DFT results

Task: estimate the r²SCAN result for tetragonal TaVRh2 [P4/mmm, no. 123].
Answer: tantalum electric field gradient (Vzz) -3.61 ×10²¹ V/m², EFG asymmetry (Ta) 0.22, Ta NQCC (absolute value) 276 MHz, highest-frequency Ta NQR line 59.0 MHz, vanadium electric field gradient (Vzz) 0.73 ×10²¹ V/m² and EFG asymmetry (V) 0.80

Task: estimate the DSH result for monoclinic Ca2Ti2SnSiO10 [C2, no. 5] (+2.25% biaxial strain in the (010) plane).
Answer: calculated lowest direct band-gap energy E_dir 5.855 eV

Q: What does r²SCAN give for orthorhombic NaSiH3 [Pnma, no. 62]?
A: The energy above the convex hull is 28 meV per atom, the cohesive energy Ec is 2.65 eV/atom and the crystallographic density Dx is 1.41 g/cc.

Task: estimate the r²SCAN result for a neutral vacancy on the selenium sublattice in cubic RhPSe [P213, no. 198] (Se-rich).
Answer: formation energy without structural relaxation 3.94 eV and change in total magnetization 0.0 μ_B

Q: What does HSE06 give for orthorhombic Sr3LaMnCrO8 [Amm2, no. 38]?
A: The largest absolute integrated magnetization in any Mn atomic sphere is 2.55 μ_B and the largest absolute integrated magnetization in any Cr atomic sphere is 2.38 μ_B.

Task: estimate the r2SCAN+rVV10 result for the interface between K(110) and MoC(10−11).
Answer: ideal work of separation (W_sep) 0.92 J/m², interfacial work of adhesion (bounded above by 2γ of the metal) 0.26 J/m², θc 0 degrees and separation between the metal and substrate slabs 2.79 angstrom

Q: What does r²SCAN give for yavapaiite-type BaHf(PO4)2?
A: The elastic modulus c11 is 75.1 GPa, the elastic modulus c12 is 48.9 GPa, the elastic modulus c13 is 29.2 GPa, the elastic modulus c22 is 192 GPa, the elastic modulus c23 is 55.7 GPa and the elastic modulus c33 is 115 GPa.

Task: estimate the r²SCAN result for ScMgAg [Pnma].
Answer: unscreened Drude plasma energy 3.16 eV, minimum unscreened plasma energy over polarizations 2.65 eV, energy of the lowest-lying plasmon 11.58 eV, LSPR quality factor −ε′/ε″ (λ = 633 nm) 0.94, absorptance averaged over the solar spectrum in the opaque limit 34 % and visible light transmittance of a 10 nm film 39 %

Task: estimate the HSE06 + SOC result for p-type conduction in monoclinic La4Te3S4 [C2/m, no. 12].
Answer: (PF/τ)_max (300 K) 13 ×10¹⁰ W/(m K² s), (PF/τ)_max (600 K) 15 ×10¹⁰ W/(m K² s) and (PF/τ)_max (900 K) 15 ×10¹⁰ W/(m K² s)

Q: What does r²SCAN give for tetragonal ScPd12In3 [P4/mmm, no. 123]?
A: The 5p-projected electron count per In site in the occupied bands is 1.9 and the band center ε_5p − EF of occupied In states is -3.62 eV.

Q: What does HSE06 + SOC give for electron carriers in monoclinic Bi2InS4F [C2/m, no. 12]?
A: The (PF/τ)_max (300 K) is 7.5 ×10¹⁰ W/(m K² s), the (PF/τ)_max (600 K) is 18 ×10¹⁰ W/(m K² s) and the (PF/τ)_max (900 K) is 32 ×10¹⁰ W/(m K² s).

Q: What does r²SCAN give for a random alloy of Y0.25Ca0.75B6 [Pm-3m]?
A: The avg. NN spacing (Y–B) is 3.02 angstrom and the avg. NN spacing (Ca–B) is 3.03 angstrom.

Task: estimate the r²SCAN result for orthorhombic NbVNi [Imma, no. 74].
Answer: real part of the dielectric function at 633 nm -0.37 and ε″(633 nm) 28

Task: estimate the r2SCAN+U result for NiPtF6 [R-3] (at 300 K).
Answer: median phonon MFP for thermal transport 34 nm, median speed of heat-carrying phonons 2.8 km/s and median lifetime of heat-carrying phonons 12 ps

Task: estimate the HSE06+D3 result for tetragonal CO2 [P42/mnm, no. 136] (at 0.5 GPa) (remark: doubtful: two programs disagree under rVV10).
Answer: a-axis lattice constant 4.249 angstrom

Task: estimate the r²SCAN result for monoclinic Rh3IrSn4 [Pm, no. 6].
Answer: interband ε2 at 0.5 eV 12, interband ε2 at 0.75 eV 9.2, interband ε2 at 1 eV 20, interband ε2 at 1.25 eV 28, interband ε2 at 1.5 eV 22 and interband ε2 at 2 eV 17